FePtGaO6 [P-31c, No. 163] / DFT-HSE06 / maximum absolute site-projected moment within Fe spheres: 4.04 Bohr magnetons / maximum absolute site-projected moment within O spheres: 0.41 Bohr magnetons / maximum absolute site-projected moment within Pt spheres: 0.35 Bohr magnetons
SrBi2IrO6 [P2_1/c, No. 14] / DFT-HSE06 / maximum absolute site-projected moment within Ir spheres: 0.52 Bohr magnetons
Cs2KCeBr6 [Fm-3m] / DFT-HSE06 / maximum absolute site-projected moment within Ce spheres: 0.99 Bohr magnetons
Na3ZnF6 [P2_1/c, No. 14] / DFT-HSE06 / maximum absolute site-projected moment within Zn spheres: 0.32 Bohr magnetons / maximum absolute site-projected moment within F spheres: 0.20 Bohr magnetons
YBi2NiO6 [R3, No. 146] / DFT-HSE06 / maximum absolute site-projected moment within Ni spheres: 1.76 Bohr magnetons / maximum absolute site-projected moment within O spheres: 0.20 Bohr magnetons / maximum absolute site-projected moment within Bi spheres: 0.11 Bohr magnetons
KCe3Br8 [C2/m, No. 12] / DFT-HSE06 / maximum absolute site-projected moment within Ce spheres: 1.30 Bohr magnetons
melanothallite (Cu2OCl2) / DFT-HSE06 / maximum absolute site-projected moment within Cu spheres: 0.68 Bohr magnetons / maximum absolute site-projected moment within Cl spheres: 0.12 Bohr magnetons [experiment: ordered moment = 0.64 μB (for Cu, powder neutron diffraction)]
TlVSbI6 [P312, No. 149] / DFT-HSE06 / maximum absolute site-projected moment within V spheres: 2.69 Bohr magnetons
CeSnOS2 [P4/nmm, No. 129] / DFT-HSE06 / maximum absolute site-projected moment within Ce spheres: 0.68 Bohr magnetons
Li7Ti5O12 [P1, No. 1] / DFT-HSE06 / maximum absolute site-projected moment within Ti spheres: 0.65 Bohr magnetons
SbP4O12 [P21] / DFT-HSE06 / maximum absolute site-projected moment within Sb spheres: 0.19 Bohr magnetons
LiCuP3O9 [P-1] / DFT-HSE06 / maximum absolute site-projected moment within Cu spheres: 0.81 Bohr magnetons